Calculated properties

Bi2O3 in Pbcn by r2SCAN+rVV10 shifted to the HSE06 gap → onset of direct absorption at 1 per μm 3.81 eV, calculated onset above band gap 0.43 eV, onset of direct absorption at 10 per μm 3.97 eV, direct absorption at 589 nm 0.00 per μm, efficiency of an ideal solar cell 0.5 μm thick by direct absorption 0.2 %
monoclinic Tl₃CeBr₆ in P2₁/c by DFT-HSE06 → sizes of the largest moments within atomic spheres (Ce) 0.99 μB
tetragonal Ba₂HfSe₂S₂ in I4/mmm, nitrogen incorporated on the sulfur sublattice, in the growth that favours it most by r2SCAN+rVV10 with HSE06 band edges (remark: further charges may be stable) → formation energy with Fermi level at valence band top (charge +3) 2.56 eV, formation energy with Fermi level at valence band top (charge +2) 1.96 eV, formation energy with Fermi level at valence band top (charge +1) 2.37 eV, formation energy with Fermi level at valence band top (charge 0) 1.90 eV, formation energy with Fermi level at valence band top (charge -1) 2.51 eV
I222 Ag₂BaSnSe₄ (001) with a Fm3̄m HfN (100) overlayer by r2SCAN+rVV10 (remark: this method failed a lab check: work of separation) → work of separation 1.29 J/m²
In2TeSe2 in I41md, holes by HSE06+SOC → Seebeck coefficient at 900 K (doping 1e+18 per cm³) 662 μV/K, Seebeck coefficient at 900 K (doping 1e+19 per cm³) 464 μV/K, Seebeck coefficient at 900 K (doping 1e+20 per cm³) 275 μV/K, Seebeck coefficient at 900 K (doping 1e+21 per cm³) 119 μV/K
tetragonal CeRu₂Si₂ in I4/mmm by revPBE → formation energy -0.86 eV/atom
tetragonal Hf₂Ir in I4/mmm by DFT-HSE06 → density of states within about 0.2 eV of the Fermi level 0.320 states/eV per atom, mean Fermi velocity 6.203 10⁵ m/s
triclinic SrPdVO₅ in P1̄ by DFT-r2SCAN → electron density of states mass 12 m_e, effective density of conduction states at 300 K 1.1e+21 per cm³, distance to the next conduction band of its spin 0.10 eV, hole mass 3.1 m_e, hole density of states mass 7.0 m_e, effective density of valence states at 300 K 4.7e+20 per cm³
CaMg6VO8 in P4/mmm, at 300 K by r2SCAN+U → lattice thermal conductivity 19 W/(m K), isotopically pure lattice thermal conductivity 19 W/(m K), lattice thermal conductivity in 100 nm grains 10 W/(m K), lattice thermal diffusivity 6.0 mm²/s, isochoric heat capacity 3.17 MJ/(m³ K), heat capacity weighted anharmonic linewidth percent of frequency 1.5
Ca8In15SbO32 in R-3m, no spin by r2SCANh → calculated band gap 1.70 eV
trigonal Rb₃NaPu₂O₉ in P3̄m1 by DFT-r2SCAN → distance to the next valence band of its spin 0.00 eV
orthorhombic Au₃Ga₂Al in Pmmn by DFT-r2SCAN → permittivity at 633 nm (ε1) -9.0, permittivity at 633 nm (ε2) 31
monoclinic Pb₆S₃SeTe₂ in C2/m, +1.8% shear strain between [010] and [100] by PET-OMat-S (machine-learned potential) → energy relative to the unstrained cell 1.198 meV/atom, shear stress 0.717 GPa
monoclinic Pb₃Be₃S₂Se₄ in Cm by DFT-r2SCAN → calculated smallest direct gap 1.710 eV
ZrCuSiAs-type LaZnAsO, aluminum incorporated on the zinc sublattice, in the growth that favours it most by r2SCAN with HSE06 band edges → formation energy with Fermi level at valence band top (charge +1) 0.51 eV, formation energy with Fermi level at valence band top (charge 0) 1.81 eV
triclinic Li₂Mn₃P₉O₂₈ in P1̄ by r2SCAN+U → formation energy -2.37 eV/atom